Calculated properties

r²SCAN+rVV10 predicts that K3PoF (space group Pm-3m) has a DOS effective mass m$_d$* of the conduction band of 0.25 mₑ, an effective conduction band density of states (300 K) of 3e+18 cm⁻³, an energy of the next conduction band above the lowest one of 1.07 eV, a hole effective mass m$_p$* of 1.1 mₑ, a m$_h$* (DOS) of 3.2 mₑ and an effective valence band density of states (300 K) of 1.4e+20 cm⁻³.
r²SCAN+U+rVV10 gives MnBr$_2$Cl$_2$ (space group No. 15) a DOS effective mass m$_d$* of the conduction band of 6.2 mₑ, an effective conduction band density of states (300 K) of 3.9e+20 cm⁻³, an energy distance to the next-lowest conduction band with the same spin orientation of 0.29 eV, a hole effective mass m$_p$* of 0.12 mₑ, a m$_h$* (DOS) of 1.8 mₑ and an effective valence band density of states (300 K) of 6.1e+19 cm⁻³.
r²SCAN gives ilmenite-type zinc metagermanate (space group No. 148) a DOS effective mass m$_d$* of the conduction band of 0.26 mₑ, an effective conduction band density of states (300 K) of 3.3e+18 cm⁻³, an energy of the next conduction band above the lowest one of 3.65 eV, a hole effective mass m$_p$* of 3.0 mₑ, a m$_h$* (DOS) of 11 mₑ and an effective valence band density of states (300 K) of 9e+20 cm⁻³.
r²SCAN+rVV10 predicts that C$_6$H$_{15}$BrN$_2$O$_4$ (space group No. 4) has a DOS effective mass m$_d$* of the conduction band of 13 mₑ, an effective conduction band density of states (300 K) of 1.1e+21 cm⁻³, an energy of the next conduction band above the lowest one of 0.00 eV, a hole effective mass m$_p$* of 9.7 mₑ, a m$_h$* (DOS) of 8.0 mₑ and an effective valence band density of states (300 K) of 5.7e+20 cm⁻³.
r²SCAN+rVV10 predicts that Ag$_2$ZnSeBr$_2$ (space group No. 36) has a DOS effective mass m$_d$* of the conduction band of 0.21 mₑ, an effective conduction band density of states (300 K) of 2.4e+18 cm⁻³, an energy of the next conduction band above the lowest one of 1.90 eV, a hole effective mass m$_p$* of 1.3 mₑ, a m$_h$* (DOS) of 1.6 mₑ and an effective valence band density of states (300 K) of 5.1e+19 cm⁻³.
r²SCAN+rVV10 predicts that RbThSe$_2$Cl (space group No. 11) has a DOS effective mass m$_d$* of the conduction band of 1.8 mₑ, an effective conduction band density of states (300 K) of 6.1e+19 cm⁻³, an energy of the next conduction band above the lowest one of 0.25 eV, a hole effective mass m$_p$* of 3.6 mₑ, a m$_h$* (DOS) of 5.7 mₑ and an effective valence band density of states (300 K) of 3.5e+20 cm⁻³.
r²SCAN+U predicts that tavorite-type iron fluorosulfate (space group No. 15) has a DOS effective mass m$_d$* of the conduction band of 12 mₑ, an effective conduction band density of states (300 K) of 1e+21 cm⁻³, an energy distance to the next-lowest conduction band with the same spin orientation of 0.00 eV, a hole effective mass m$_p$* of 7.3 mₑ, a m$_h$* (DOS) of 13 mₑ and an effective valence band density of states (300 K) of 1.1e+21 cm⁻³.
r²SCAN+rVV10 predicts that Ba$_3$LaInS$_6$ (space group No. 167) has a DOS effective mass m$_d$* of the conduction band of 0.50 mₑ, an effective conduction band density of states (300 K) of 8.9e+18 cm⁻³, an energy of the next conduction band above the lowest one of 0.19 eV, a hole effective mass m$_p$* of 2.1 mₑ, a m$_h$* (DOS) of 5.7 mₑ and an effective valence band density of states (300 K) of 3.4e+20 cm⁻³.
r²SCAN gives Cu$_3$Zn$_3$(AsO$_4$)$_4$ (space group No. 14) a DOS effective mass m$_d$* of the conduction band of 16 mₑ, an effective conduction band density of states (300 K) of 1.7e+21 cm⁻³, an energy distance to the next-lowest conduction band with the same spin orientation of 0.00 eV, a hole effective mass m$_p$* of 17 mₑ, a m$_h$* (DOS) of 10 mₑ and an effective valence band density of states (300 K) of 8.3e+20 cm⁻³.
r²SCAN+rVV10 predicts that Ba6RhAs2Cl3 (space group C2/m) has a DOS effective mass m$_d$* of the conduction band of 5.7 mₑ, an effective conduction band density of states (300 K) of 3.4e+20 cm⁻³, an energy of the next conduction band above the lowest one of 0.08 eV, a hole effective mass m$_p$* of 7.8 mₑ, a m$_h$* (DOS) of 16 mₑ and an effective valence band density of states (300 K) of 1.6e+21 cm⁻³.
r²SCAN gives Ba$_3$PtAl$_{10}$O$_{20}$ (space group No. 12) a DOS effective mass m$_d$* of the conduction band of 20 mₑ, an effective conduction band density of states (300 K) of 2.2e+21 cm⁻³, an energy of the next conduction band above the lowest one of 0.16 eV, a hole effective mass m$_p$* of 3.2 mₑ, a m$_h$* (DOS) of 5.0 mₑ and an effective valence band density of states (300 K) of 2.8e+20 cm⁻³.
r²SCAN+rVV10 gives CsFe$_2$Se$_3$ (space group No. 63) a DOS effective mass m$_d$* of the conduction band of 7.2 mₑ, an effective conduction band density of states (300 K) of 4.8e+20 cm⁻³, an energy distance to the next-lowest conduction band with the same spin orientation of 0.00 eV, a hole effective mass m$_p$* of 2.5 mₑ, a m$_h$* (DOS) of 3.4 mₑ and an effective valence band density of states (300 K) of 1.5e+20 cm⁻³.
r²SCAN predicts that LiRa$_3$IrO$_6$ (space group No. 15) has a DOS effective mass m$_d$* of the conduction band of 7.4 mₑ, an effective conduction band density of states (300 K) of 5e+20 cm⁻³, an energy distance to the next-lowest conduction band with the same spin orientation of 0.01 eV, a hole effective mass m$_p$* of 18 mₑ, a m$_h$* (DOS) of 10 mₑ and an effective valence band density of states (300 K) of 8.2e+20 cm⁻³.
r²SCAN predicts that Li$_4$GdOsO$_6$ (space group No. 5) has a DOS effective mass m$_d$* of the conduction band of 8.9 mₑ, an effective conduction band density of states (300 K) of 6.7e+20 cm⁻³, an energy distance to the next-lowest conduction band with the same spin orientation of 0.12 eV, a hole effective mass m$_p$* of 18 mₑ, a m$_h$* (DOS) of 25 mₑ and an effective valence band density of states (300 K) of 3.1e+21 cm⁻³.
r²SCAN+rVV10 gives KLaTe$_4$ (space group No. 125) a DOS effective mass m$_d$* of the conduction band of 2.8 mₑ, an effective conduction band density of states (300 K) of 1.2e+20 cm⁻³, an energy of the next conduction band above the lowest one of 0.10 eV, a hole effective mass m$_p$* of 0.49 mₑ, a m$_h$* (DOS) of 0.92 mₑ and an effective valence band density of states (300 K) of 2.2e+19 cm⁻³.
r²SCAN gives CeRuS$_3$ (space group No. 62) a DOS effective mass m$_d$* of the conduction band of 32 mₑ, an effective conduction band density of states (300 K) of 4.6e+21 cm⁻³, an energy of the next conduction band above the lowest one of 0.00 eV, a hole effective mass m$_p$* of 1.8 mₑ, a m$_h$* (DOS) of 3.2 mₑ and an effective valence band density of states (300 K) of 1.4e+20 cm⁻³.